## FeCo4Ni8 in C2/m
r²SCAN results
net magnetic moment μ: 1.22 μB per atom

## Rb2PbW3O12 in R-3m
r²SCAN results
V_zz at the Rb nucleus: 0.20 ×10²¹ V/m²
Rb-site field-gradient asymmetry parameter: 0.00
Rb quadrupolar coupling constant C_Q (absolute value): 0.651 MHz
highest nuclear quadrupole resonance frequency of rubidium: 0.326 MHz
V_zz at the Pb nucleus: 0.51 ×10²¹ V/m²
Pb-site field-gradient asymmetry parameter: 0.00

## sarcopside-type Ni3(PO4)2 in P21/c
HSE06 results
largest magnitude of the magnetisation integrated over one Ni-centred atomic sphere: 1.73 μ_B

## Ca2MgO3 in P-3m1
N12 results
Debye temperature Θ_D from the average sound velocity: 683.4 K

## strontium indate in Pnma, H in an interstitial position, in the growth regime where the defect forms most readily
r²SCAN with HSE06 band edges results
E_form at the VBM (q = +1): -1.83 eV
E_form at the VBM (q = 0): 1.61 eV

## Ca4Ir2Pt2AlGa in C2
GGA-PBEsol results
average Pt-site bond length (3 nearest neighbors): 2.600 Å

## Cu2HgSiSe2S2 in Fmm2, Cu vacancy defect, in the growth regime where the defect forms most readily
r²SCAN with HSE06 band edges results
defect formation energy E^f for a mid-gap Fermi level: 0.36 eV

## Mg2Ag3 in I4/mmm
r²SCAN results
ε_2^inter(3 eV): 6.0
ε_2^inter(5 eV): 2.8